Computed values

At the r2SCAN+rVV10 level, LiF(100) on a Bi2OS2(001) substrate shows a work of separation per unit area of 0.339 J m-2, a shortest nearest-neighbour distance across the interface of 2.80 Å and an interfacial dipole shift of -0.312 eV.
At the r2SCAN+rVV10 level, CaPtF6(01-12) on an InSb(110) substrate shows a work of separation per unit area of 0.458 J m-2, a shortest nearest-neighbour distance across the interface of 2.20 Å and an interfacial dipole shift of 0.751 eV.
According to r2SCAN+rVV10, Cs2HgO2(001) on a LiF(100) substrate has a work of separation per unit area of 0.260 J m-2, a shortest nearest-neighbour distance across the interface of 2.01 Å and an interfacial dipole shift of -1.84 eV.
At the r2SCAN+rVV10 level, Cs(110) on a KLaO2(10-14) substrate (remark: this method failed a lab check: work of separation) shows a work of separation per unit area of 0.159 J m-2.
According to r2SCAN+rVV10, tetragonal BaTiO3(100) on a hexagonal CdS(10-10) substrate has a work of separation per unit area of 0.752 J m-2, a shortest nearest-neighbour distance across the interface of 2.22 Å and an interfacial dipole shift of -0.834 eV.
At the r2SCAN+rVV10 level, Fm-3m HgF2(110) on P-4m2 AlGaAs2(100) [zincblende (110)] shows a work of separation per unit area of 3.07 J m-2 and a shortest nearest-neighbour distance across the interface of 1.72 Å.
According to r2SCAN+rVV10, F-43m GaSb(110) on F-43m InAs(110) has a work of separation per unit interface area of 1.39 J m-2, a smallest atom-to-atom distance between the two slabs of 2.45 Å and a potential step due to the interface dipole of 0.00 eV.
According to r2SCAN+rVV10, I4/mmm La2O2Te(103) on P63/mmc BaAgP(0001) has a work of separation per unit area of 0.390 J m-2, a shortest nearest-neighbour distance across the interface of 2.76 Å and an interfacial dipole shift of 0.340 eV.
According to r2SCAN+rVV10, NiAl(110) bonded to TaSi2(10−11) has an interface separation energy of 3.00 J m-2, a work of adhesion (capped at twice the metal surface energy) of 3.00 J m-2, a Young's contact angle of 60 ° and an equilibrium interfacial distance d_0 of 1.48 Å.
At the r2SCAN+rVV10 level, P63/mmc Na3P(10-11) on Cmce KO(110) shows a work of separation per unit area of 0.635 J m-2, a shortest nearest-neighbour distance across the interface of 2.23 Å and an interfacial dipole shift of 1.03 eV.
At the r2SCAN+rVV10 level, TaSb2(10-1) on an YI3(0001) substrate (remark: this method failed a lab check: work of separation) shows a work of separation per unit area of 0.21 J m-2.
At the r2SCAN+rVV10 level, LaNi2(100) on a BaPd(010) substrate shows a work of separation per unit area of 1.20 J m-2, a shortest nearest-neighbour distance across the interface of 2.48 Å and a work function of LaNi2 minus that of BaPd of 1.22 eV.